Task: estimate the r²SCAN result for KB$_{5}$C in P4/nmm.
Answer: E$_{form}$ -0.20 eV per atom

Q: What does r²SCAN+rVV10 with HSE06 band edges give for Sn on In's site in Ba4In2Te2Se5 in P4/mbm?
A: The no. of unpaired e⁻ (charge +1) is 0.00, the no. of unpaired e⁻ (charge 0) is 1 and the no. of unpaired e⁻ (charge -1) is 0.00.

Q: What does r²SCAN shifted to the HSE06 gap give for CsUTeO$_{6}$ in Imma?
A: The long-wavelength refractive index is 1.84, the electronic part of the relative permittivity (ε$_{el}$) is 3.37, the index of refraction at 589 nm is 1.87, the long-wavelength birefringence is 0.039, the birefringence value (Δn) at λ = 589 nm is 0.041 and the constringence is 40.

Task: estimate the HSE result for Ga on Si's site next to Mg on Si's site in alpha-quartz SiO2 in P3221 (remark: shallow levels aren't counted).
Answer: maximum stable defect charge q 0 e